C6H4BrNO (P21, no. 4)
functional: rVV10
unit-cell volume: 304.2 Å³
number of formula units Z: 2

Fe4As4TeSe3 (P1, no. 1)
functional: DFT (PBEsol)
unit-cell volume: 191.0 Å³
number of formula units Z: 1
volume per atom: 15.92 Å³

Pb5Se3Te2 (Immm)
functional: r2SCAN meta-GGA
unit-cell volume: 632.8 Å³
number of atoms in the cell: 20

CuCd2InSe4 (Cm, no. 8)
functional: r2SCAN+rVV10
unit-cell volume: 419.7 Å³
number of atoms in the cell: 16
volume per atom: 26.23 Å³

Ni2Ge3Si (Aem2, no. 39)
functional: DFT (PBEsol)
unit-cell volume (24 atoms): 341.5 Å³

SrPdGa2Ge (Imm2)
functional: r2SCAN meta-GGA
unit-cell volume: 200.3 Å³
number of atoms in the cell: 10

La6C2InSb (Fm-3m, no. 225)
functional: MACE-MPA-0 (machine-learned potential)
unit-cell volume (40 atoms): 1092 Å³
volume per atom: 27.30 Å³

BaH(BH4) (F-43m)
functional: r2SCAN+rVV10
unit-cell volume (28 atoms): 324.5 Å³

CaMg3In2 (C2/m, no. 12)
functional: r2SCAN+rVV10
unit-cell volume: 596.6 Å³
number of formula units Z: 4

Ac2NOCl (I-4m2, no. 119)
functional: r2SCAN meta-GGA
unit-cell volume (Z = 2): 241.5 Å³

Ni2Ir (I4/mmm)
functional: r2SCAN meta-GGA
unit-cell volume: 72.18 Å³
number of formula units Z: 2

Sc2SbTe (R3m, no. 160)
functional: r2SCAN meta-GGA
unit-cell volume (hexagonal axes): 309.2 Å³
number of atoms in the cell: 12
volume per atom: 25.77 Å³

2H-Au
functional: DFT (PBE)
unit-cell volume: 36.02 Å³
number of atoms in the cell: 2
volume per atom: 18.01 Å³

ScTaMoIr (F-43m, no. 216)
functional: r2SCAN meta-GGA
unit-cell volume (Z = 4): 263.8 Å³

CsNa2H3 (Immm, no. 71)
functional: r2SCAN meta-GGA
unit-cell volume: 234.9 Å³
number of atoms in the cell: 12

TaNb7Mn16Sn8 (I4mm, no. 107)
functional: r2SCAN meta-GGA
unit-cell volume (64 atoms): 1075 Å³

Er5Os3Ag2 (P4/mmm, no. 123)
functional: r2SCAN meta-GGA
unit-cell volume: 205.2 Å³
number of formula units Z: 1

ReMn2 (P63/mmc, no. 194)
functional: r2SCAN meta-GGA
unit-cell volume: 149.9 Å³
number of atoms in the cell: 12
volume per atom: 12.49 Å³

TaNb2N (Cmmm, no. 65)
functional: HSE06 hybrid DFT
unit-cell volume: 117.9 Å³
number of atoms in the cell: 8

MgAg2SnSe4 (I-42m)
functional: CAM-B3LYP
unit-cell volume (Z = 2): 446.3 Å³

CaIn2PbCl6 (R3, no. 146)
functional: PET-OMAD-S (machine-learned potential)
unit-cell volume (hexagonal axes, Z = 3): 930.1 Å³

TaHg3 (P-6m2, no. 187)
functional: TM
unit-cell volume: 80.14 Å³
number of formula units Z: 1

MnPd4 (P-1, no. 2)
functional: r2SCAN meta-GGA
unit-cell volume (Z = 1): 74.77 Å³
volume per atom: 14.95 Å³

CoAu2Mo2Te5 (R-3m, no. 166)
functional: r2SCAN+rVV10
unit-cell volume (hexagonal axes): 1418 Å³
number of formula units Z: 6

Ca3GdNP2 (Immm, no. 71)
functional: optPBE-vdW
unit-cell volume: 318.5 Å³
number of atoms in the cell: 14

Ti4C3 (Cmmm, no. 65)
functional: PET-MAD-S 1.6 (machine-learned potential)
unit-cell volume (Z = 2): 162.7 Å³

Ta2N2PCl (Pc, no. 7)
functional: DFT (PBE)
unit-cell volume: 174.4 Å³
number of atoms in the cell: 12

Cs2ZnCl3F2 (Amm2, no. 38)
functional: r2SCAN meta-GGA
unit-cell volume: 436.2 Å³
number of atoms in the cell: 16
volume per atom: 27.26 Å³

W2Al3 (P4/m, no. 83)
functional: HSE06 hybrid DFT
unit-cell volume: 150.7 Å³
number of formula units Z: 2

CsLu7S11 (Cmce, no. 64)
functional: DFT (PBEsol)
unit-cell volume (152 atoms): 3695 Å³

L21 Cu2MnIn
functional: r2SCANh
unit-cell volume: 238.2 Å³
number of formula units Z: 4

rock-salt YbO
functional: r2SCAN+rVV10
unit-cell volume: 107.0 Å³
number of atoms in the cell: 8